Computed values

crystal; space group; functional; result
Cs2TlNi2F7; I4/mmm; r2SCAN+U; "Cs 5p PDOS per atom integrated over occupied states 5.9; mean energy of the filled cesium 5p states measured from the valence band edge -6.38 eV; Tl 6s PDOS per atom integrated over occupied states 1.9; mean energy of the filled thallium 6s states measured from the valence band edge -1.76 eV; Tl 6p PDOS per atom integrated over occupied states 0.5; mean energy of the filled thallium 6p states measured from the valence band edge -3.51 eV"
InSbTe4; P-1; r2SCAN; D(E) averaged from about 0.4 eV below to about 0.4 eV above EF 0.535 states/eV per atom
Ga2S3; Cm; r2SCAN; "Fröhlich polaron binding energy Ep (hole) 78 meV; Fröhlich binding energy for electrons 33 meV"
Sr3In11; Immm; r2SCAN; "Re(ε) at 633 nm -7.8; ε″(633 nm) 27"
MgTi2O4; P1; r2SCAN+U; saturation magnetization 0.075 T
ordered SrIn0.8Al0.2; P4/mmm; r2SCAN; "modulus of rigidity 19.6 GPa; tensile modulus 48.7 GPa; ν 0.24; density 4.67 g cm⁻³; bulk modulus B 31.2 GPa; universal anisotropic index 2.3"
Hf4ZnGaN2; P-6m2; r2SCAN; "C11 307 GPa; C12 83.2 GPa; C13 107 GPa; C33 258 GPa; C44 113 GPa"
BiInSnO6; P42nm; r2SCAN; conduction-band effective mass 0.17 m₀
Y2ZrN3; P-3m1; r2SCAN; "elongation of the equilibrium crystal habit 1.01; ECS flatness 1; percentage area of the main crystallographic form in the equilibrium habit 100 %; average surface energy γ_avg of the Wulff particle 1.27 J m⁻²; energy of formation for a particle 5 nanometres in size -1.808 eV/atom; sphericity (Wulff construction) 0.81"
La4InGe; P21/m; r2SCAN; "Drude plasma energy ħΩ_p 1.64 eV; Fermi-surface rms average of vF 2.28 ×10⁵ m/s; ρλ 45.3 ×10⁻¹⁶ Ω m²; plasma frequency along the direction where it is lowest 1.49 eV; ħω_p (max) 1.76 eV; ρ × λ (best axis) 38.1 ×10⁻¹⁶ Ω m²"
Cu3Au4Ga2; C2/m; r2SCAN; "interband ε2 at 0.5 eV 94; interband ε2 at 0.75 eV 36; interband ε2 at 1 eV 16; interband ε2 at 1.25 eV 10; interband ε2 at 1.5 eV 8.6; interband ε2 at 2 eV 8.9"
Na2CN2; C2/m; HSE06+BSE; "binding energy of the lowest Q = 0 exciton 1.289 eV; refractive index at 589 nm including excitonic effects 1.826"